Calculated properties

formula  space group  case  method  remark  result
LaIn(AsO4)2  I-4  300 K  DFT (r2SCAN)  -  median heat-carrier MFP 5.3 nm; median group velocity v_g of the heat carriers 2.4 km s⁻¹; median τ_ph (heat carriers) 2.2 ps
RhSi3P3  P21  -  r²SCAN + spin-orbit coupling  -  σ/τ in the direction of maximum conductivity at zero doping and T = 900 K 0.0049 ×10¹⁸ per Ω m s; σ_2/τ (undoped, 900 K) 0.0022 ×10¹⁸ per Ω m s; undoped conductivity-to-relaxation-time ratio in the third most conductive principal direction at 900 K 0.00091 ×10¹⁸ per Ω m s
RbFe2Se3  Cmcm  300 K  r²SCAN+rVV10  -  median group velocity of heat-carrying phonons along the direction of lowest thermal conductivity 1.1 km s⁻¹; κ-weighted median phonon lifetime for transport along the least conductive direction 8.6 ps
RbBaTaS4  Pnma  -  r²SCAN+rVV10  -  average electron effective mass 2.30 m_0
triclinic rubidium niobate  -  -  DFT (r2SCAN)  -  rms displacement of O along the a axis at 298 K 0.110 Å; root mean square displacement (RMSD) of O along the crystallographic b axis at 298 K 0.120 Å; root mean square atomic displacement (O, ∥ c, 298 K) 0.116 Å
Ca5YO6  C2/m  -  DFT (r2SCAN)  -  total magnetic moment per atom 0.00 Bohr magnetons per atom
La5In2Ge  Pbam  -  DFT (r2SCAN)  -  stiffness coefficient c11 50.6 GPa; stiffness coefficient c12 21.3 GPa; stiffness coefficient c13 40.0 GPa; stiffness coefficient c22 78.8 GPa; stiffness coefficient c23 34.9 GPa; stiffness coefficient c33 93.3 GPa
V2In3  C2/m  -  DFT (r2SCAN)  -  lowest ω_opt(Γ) (< 0 if imaginary) 70.72 cm⁻¹
CaS2O6  R3  -  r²SCAN+rVV10  -  bulk modulus B_0 13 GPa
magnesium metasilicate post-perovskite  Cmcm  uniaxially strained by -1.2% along [100]  hybrid DFT (HSE06)  -  distance from Si to its farthest first-shell neighbor 1.791 Å; average lateral strain 0.129 %
NaGa3SnP4  P3m1  -  hybrid DFT (HSE06)  -  computed energy band gap 1.37 eV
HoPdGa  Pnma  -  DFT (r2SCAN)  metallic, and in good metals electrons carry most of the heat  electronic thermal conductivity from the Wiedemann–Franz law at 300 K 18 W m-1 K-1; B/G 3.93; speed of sound (longitudinal) 3.82 km s⁻¹; shear sound velocity 1.67 km s⁻¹; Debye velocity 1.88 km s⁻¹; T_Debye 209 K; minimum lattice thermal conductivity 0.55 W m-1 K-1